Calculated properties

Calculations on cubic Ca1 Ni7 Pt48 Sn1 Zn7 [#216] with r2SCAN (remark: the magnetic order is undecided) yield a largest atomic magnetic moment of 1.19 μ_B, a magnetization of 0.15 T and a magnitude of the spin polarization at the Fermi level of 0.00 %.

With r2SCAN, we obtain for monoclinic C4 Hf3 U1 [#12] (remark: the magnetic order is undecided) a largest atomic magnetic moment of 0.78 μ_B, a magnetization of 0.00 T, a magnitude of the spin polarization at the Fermi level of 0.00 % and a magnetic energy difference ΔE = E_other − EFM (lowest-energy other order) of -3 meV per magnetic atom.

Calculations on cubic Au1 Fe3 [#223] with r2SCAN yield a largest atomic magnetic moment of 3.06 μ_B, a magnetization of 1.91 T, a magnitude of the spin polarization at the Fermi level of 33 % and a magnetic energy difference ΔE = E_other − EFM (lowest-energy other order) of 203 meV per magnetic atom.

With r2SCAN, we obtain for cubic Mg1 O1 Sr3 [#221] (remark: the magnetic order is undecided) a largest atomic magnetic moment of 0.08 μ_B, a magnetization of 0.03 T and a magnitude of the spin polarization at the Fermi level of 12 %.

With r2SCAN+rVV10, we obtain for AuCrSnTe5 [P21/m] a largest atomic magnetic moment of 3.09 μ_B, a magnetization of 0.00 T, a magnitude of the spin polarization at the Fermi level of 0.00 % and a magnetic energy difference ΔE = E_other − EFM (lowest-energy other order) of -20 meV per magnetic atom.

Calculations on orthorhombic Co5 Mn7 Po2 [#38] with r2SCAN (remark: the magnetic order is undecided) yield a largest atomic magnetic moment of 3.74 μ_B, a magnetization of 0.00 T, a magnitude of the spin polarization at the Fermi level of 0.00 % and a magnetic energy difference ΔE = E_other − EFM (lowest-energy other order) of -86.7 meV per magnetic atom.

With r2SCAN, we obtain for MnTa2O6 [P42/mnm] a largest atomic magnetic moment of 4.13 μ_B, a magnetization of 0.00 T and a magnetic energy difference ΔE = E_other − EFM (lowest-energy other order) of -9 meV per magnetic atom.

With r2SCAN, we obtain for Co3Ni4 [Cmcm] a largest atomic magnetic moment of 2.04 μ_B, a magnetization of 1.35 T, a magnitude of the spin polarization at the Fermi level of 59 % and a magnetic energy difference ΔE = E_other − EFM (lowest-energy other order) of 16 meV per magnetic atom.

With r2SCAN, we obtain for cubic Al1 Nb6 Sb1 [#200] (remark: the magnetic order is undecided) a largest atomic magnetic moment of 0.11 μ_B, a magnetization of 0.10 T, a magnitude of the spin polarization at the Fermi level of 16 % and a magnetic energy difference ΔE = E_other − EFM (lowest-energy other order) of 3 meV per magnetic atom.

With r2SCAN+U, we obtain for tetragonal Ba2 Mo1 O6 Sc1 [#139] a largest atomic magnetic moment of 0.51 μ_B, a magnetization of 0.00 T and a magnetic energy difference ΔE = E_other − EFM (lowest-energy other order) of -25 meV per magnetic atom.

With r2SCAN, we obtain for monoclinic Co1 P1 [#14] (remark: the magnetic order is undecided) a largest atomic magnetic moment of 0.08 μ_B, a magnetization of 0.02 T, a magnitude of the spin polarization at the Fermi level of 7 % and a magnetic energy difference ΔE = E_other − EFM (lowest-energy other order) of 0.2 meV per magnetic atom.

Calculations on cubic Ga2 Mn3 V3 [#224] with r2SCAN yield a largest atomic magnetic moment of 3.27 μ_B, a magnetization of 0.78 T and a magnitude of the spin polarization at the Fermi level of 27 %.

With r2SCAN, we obtain for hexagonal Cs3 O6 Os1 [#194] a largest atomic magnetic moment of 0.95 μ_B, a magnetization of 0.00 T and a magnetic energy difference ΔE = E_other − EFM (lowest-energy other order) of -16 meV per magnetic atom.

With r2SCAN+rVV10, we obtain for FeIn31Te16S32 [Cm] (remark: the magnetic order is undecided) a largest atomic magnetic moment of 3.58 μ_B, a magnetization of 0.02 T and a magnetic energy difference ΔE = E_other − EFM (lowest-energy other order) of 0.0 meV per magnetic atom.

With r2SCAN, we obtain for orthorhombic Ba1 Li4 Zn1 [#65] (remark: the magnetic order is undecided) a largest atomic magnetic moment of 0.06 μ_B, a magnetization of 0.02 T and a magnitude of the spin polarization at the Fermi level of 4 %.

Calculations on tetragonal Ca2 O2 Ru3 Zr4 [#139] with r2SCAN yield a largest atomic magnetic moment of 0.28 μ_B, a magnetization of 0.00 T, a magnitude of the spin polarization at the Fermi level of 0.00 % and a magnetic energy difference ΔE = E_other − EFM (lowest-energy other order) of -4 meV per magnetic atom.